crystal	symmetry	method	remark	result
trigonal CoNi2Pd	P3m1, No. 156	EAM (force field)	-	cell volume V 48.67 Å³; number of atoms in the cell 4
monoclinic ZnBe15Te8S8	C2, No. 5	r2SCANh	-	cell volume V (Z = 2) 1180 Å³
In7GeIrO8	F-43m	r²SCAN	-	cell volume V (68 atoms) 1049 Å³
orthorhombic SrTa2O4	Pbcm, No. 57	HSE06	-	cell volume V 371.0 Å³; number of formula units Z 4
monoclinic EuZnAlP2	P2/m, No. 10	SevenNet-l3i5 (machine-learned potential)	doubtful: it relaxed to a cell whose proportions differ from the given one's by over 8%	cell volume V (10 atoms) 203.0 Å³
rhombohedral In3Al2Sb2As3	R3m, No. 160	r²SCAN	-	cell volume V (hexagonal axes) 863.5 Å³; number of atoms in the cell 30
triclinic SnP2SeS5	P1, No. 1	HSE06+D3	-	cell volume V 198.2 Å³; number of formula units Z 1
monoclinic KFe(SeO4)2	C2/m, No. 12	r2SCAN+U	-	cell volume V 359.8 Å³; number of formula units Z 2
NaNiMn12Fe3W6O36	P1	r2SCAN+U	-	cell volume V 674.4 Å³; number of formula units Z 1
tetragonal SrIn5Sn2	I4/mmm, No. 139	PBEsol	-	cell volume V (16 atoms) 427.4 Å³
orthorhombic GaAl2B2N5	Imm2, No. 44	PBEsol	-	cell volume V (20 atoms) 172.3 Å³
monoclinic HgZr2O4F2	C2/m, No. 12	r2SCANh	-	cell volume V 224.5 Å³; number of atoms in the cell 18
cubic MgCd3Se4	P-43m, No. 215	LDA	-	cell volume V 212.5 Å³; number of formula units Z 1
monoclinic Hf3Ti2S4Se6	Cm, No. 8	rVV10	-	cell volume V 700.4 Å³; number of formula units Z 2
tetragonal KBa2SbO	P4/mmm, No. 123	SCAN	-	cell volume V (5 atoms) 153.3 Å³
In5Te	Cm	r²SCAN	-	cell volume V (Z = 2) 349.1 Å³; volume per atom 29.09 Å³
trigonal MgZnO2	P3m1, No. 156	HSE06	-	cell volume V 47.48 Å³; number of formula units Z 1; volume per atom 11.87 Å³
tetragonal CuNb2MoCo8	P-4m2, No. 115	PBE	-	cell volume V (Z = 1) 148.3 Å³; volume per atom 12.36 Å³
orthorhombic Eu2ZnP2	Cmc21, No. 36	PBE+U	-	cell volume V 492.4 Å³; number of formula units Z 4
tetragonal Nd2LuO4I	P4/mmm, No. 123	PBE	-	cell volume V (Z = 1) 155.4 Å³; volume per atom 19.43 Å³
tetragonal LaOBiS2	P4/nmm, No. 129	r2SCAN+D3(BJ)	-	cell volume V (10 atoms) 226.5 Å³; volume per atom 22.65 Å³
tetragonal LaTa2Si2C	P4/mmm, No. 123	MACE-MPA-0 (machine-learned potential)	-	cell volume V 106.9 Å³; number of atoms in the cell 6; volume per atom 17.82 Å³
orthorhombic Sc3FeC4	Immm, No. 71	r²SCAN	-	cell volume V (16 atoms) 179.4 Å³
cubic AlN	Fm-3m, No. 225	SCAN+rVV10	-	cell volume V (8 atoms) 65.18 Å³